ordered Mg0.2Zn0.8O (P3m1) by the study of doping limits (r²SCAN, against HSE06's band edges) → p-type doping limit above the VBM 0.09 eV